Simulation summary

Sc3Co6ZnIn2 (C2/m) by PET-OMat-S (machine-learned potential) => Voigt–Reuss–Hill shear modulus 55.99 GPa, Young's modulus (Voigt–Reuss–Hill average) 146.9 GPa, ν_H 0.312, v_L (polycrystal) 5.226 km s⁻¹, aggregate shear-wave velocity V_S 2.731 km s⁻¹, θ_D from the mean sound velocity 373.5 K
ZnGa3ON3 (P1), nitrogen-on-oxygen antisite (NO), Wyckoff position 1a at (0.16, 0.83, 0.45), chemical potentials set by the host's decomposition phases by r²SCAN with HSE06 band edges (remark: further charges may be stable) => formation energy at the VBM for charge state +1 2.59 eV, formation energy at the VBM for charge state 0 2.17 eV, formation energy at the VBM for charge state -1 2.51 eV
Ge2SeS3 (Cm) by r²SCAN+SOC => valence-band spin-splitting energy 5 meV, conduction-band spin splitting Δ_c 0.00 meV
Hf3S2Te4 (P3m1), arsenic substituting for tellurium (AsTe) (site 1 of 4), 1/16 substitution by DFT (LDA) => near-Fermi-level density of states (DOS, window half-width ≈ 0.4 eV) 0.240 states/eV per atom